Simulation summary

Calculations on monoclinic C$_{10}$H$_{8}$N$_{8}$Pt [C2/c] with HSE06 hybrid DFT yield a computed minimum direct energy gap of 2.89 eV, a computed band-gap energy (incl. SOC) of 2.80 eV and a computed spin-orbit-corrected direct band-gap energy of 2.82 eV.
Calculations on amorphous MgO-doped SiO$_{2}$ (23 mol% MgO) with r²SCAN+rVV10 (remark: a learned potential made the glass; this method failed its lab check; its conductivities tend to be low) yield an Allen-Feldman thermal conductivity at 600 K of 1.05 W/(m·K).
With r²SCAN+rVV10, we obtain for a BeSiN$_{2}$(100)/NbO$_{2}$(100) junction a separation work of 1.76 J/m2, a shortest film–substrate distance of 1.59 Å and an interface dipole (ID) of 0.917 eV.
With r²SCAN+rVV10 with HSE06 band edges, we obtain for C2/c BeP2(11-1) on R-3m KLaO2(0001) a valence band offset E$_{v}$(BeP$_{2}$) − E$_{v}$(KLaO$_{2}$) of -0.67 eV and a conduction band offset E$_{c}$(BeP$_{2}$) − E$_{c}$(KLaO$_{2}$) of -4.25 eV.